DFT results

Task: estimate the r2SCAN+U result for Li₂Cr₂B₄O₉(OH)₃ in P1 (remark: the magnetic order is undecided).
Answer: magnetic moment 5.00 μB per formula unit

Task: estimate the DFT-r2SCAN result for PrPdIn in P6̄2m (remark: 4f moments left out).
Answer: magnetic moment per formula unit 0.00 μB

Task: estimate the OFR2 result for Mn3VCr3Ru in Pmmm (remark: doubtful; another spin order may be lower).
Answer: magnetic moment 4.10 μB/formula unit

Task: estimate the DFT-r2SCAN result for SrMg₂N₂ in P3̄m1.
Answer: total magnetic moment per formula unit 0.00 μB

Q: What does r2SCAN+rVV10 give for anti-Ruddlesden–Popper Ba₄As₂O in I4/mmm?
A: The total magnetic moment per formula unit is 0.00 μ_B.

Q: What does DFT-r2SCAN give for Ba₂ZnP₂ in Ibam?
A: The net magnetic moment is 0.00 μB/formula unit.

Task: estimate the DFT-HSE06 result for PtNi₅ in P4/mmm.
Answer: magnetic moment 4.65 μB/formula unit

Q: What does r2SCAN+rVV10 give for SrAg₆Ga₂ in P4/mmm?
A: The total magnetic moment per formula unit is 0.00 μB.

Q: What does DFT-PBEsol give for ZrTiCr2N4 in P2/m (remark: another spin order may be lower)?
A: The net moment per formula unit is 4.1 μB.

Q: What does r2SCAN+rVV10 give for Ba₂CaAs₂ in P2₁/c?
A: The magnetic moment per formula unit is 0.00 μB.

Q: What does DFT-r2SCAN give for Pb2PdCl6 in C2/m?
A: The net moment per formula unit is 0.00 μB.

Q: What does r2SCAN+rVV10 give for NaV₂O₅ in Cmcm (remark: other calculations of this phase find no net moment)?
A: The net magnetic moment is 1.00 μB per formula unit.

Q: What does DFT-r2SCAN give for Ta₂MoS₆ in Cm?
A: The total magnetic moment is 0.00 μB per formula unit.

Q: What does r2SCAN+rVV10 give for SbTe₂ in P3̄m1?
A: The total spin moment is 0.00 μB/formula unit.

Q: What does r2SCAN+rVV10 give for NbVO₅ in P2₁/c?
A: The total magnetic moment is 0.00 μB/formula unit.

Q: What does r2SCAN+rVV10 give for GaCrMoTe4 in P-1 (remark: the magnetic order is undecided)?
A: The total magnetic moment is 3.1 μB per formula unit.

Task: estimate the DFT-r2SCAN result for Zr3VO in Pm-3m.
Answer: net magnetic moment 0.00 μB/formula unit

Q: What does PBEsol+SOC give for TiVSn2S8 in P-3m1 (remark: another spin order may be lower)?
A: The net moment is 1.00 μB/formula unit.

Q: What does DFT-r2SCAN give for MnCo₁₀B₃ in Fm3̄m?
A: The total spin moment is 17.42 μB/formula unit.

Task: estimate the DFT-r2SCAN result for LiMgCdGaO4 in P2/m.
Answer: magnetic moment 0.00 μB per formula unit

Q: What does DFT-r2SCAN give for Rb4Sr4BiV3O16 in P1?
A: The total magnetic moment is 0.00 μB per formula unit.

Q: What does DFT-r2SCAN give for V₂NiH₆ in I4/mmm?
A: The magnetic moment is 0.00 μB/formula unit.

Q: What does r2SCAN+rVV10 give for BiNiIn2S6 in P21/m?
A: The total spin moment per formula unit is 0.00 μB.

Q: What does PBEsol+SOC give for InCoF₆ in R3̄ (remark: other calculations of this phase find no net moment)?
A: The total magnetic moment is 3.99 μB per formula unit.

Q: What does r2SCAN+rVV10 give for stillwellite-type SrBPO₅?
A: The total magnetic moment is 0.00 μB per formula unit.

Task: estimate the DFT-PBEsol result for CrPt₂CoO₄ in P1̄.
Answer: net magnetic moment 0.00 μB/formula unit

Task: estimate the DFT-r2SCAN result for ScHfRh in P4/nmm.
Answer: net magnetic moment 0.68 μB/formula unit

Q: What does DFT (LDA) give for Heusler Ni₂MnIn?
A: The net moment per formula unit is 3.89 μB.

Task: estimate the DFT-r2SCAN result for Sr2Co2ScN3 in P2/m.
Answer: net moment 0.00 μB/formula unit

Q: What does r2SCAN+U give for Sr₅Np₅O₁₉ in P1?
A: The total magnetic moment is 0.00 μB per formula unit.

Q: What does DFT-r2SCAN give for Cu₃GaAl₈O₁₅ in P1?
A: The magnetic moment is 0.00 μB/formula unit.

Task: estimate the DFT-r2SCAN result for Li2CuMoWO8 in P1 (remark: another spin order may be lower).
Answer: total magnetic moment per formula unit 1.00 μ_B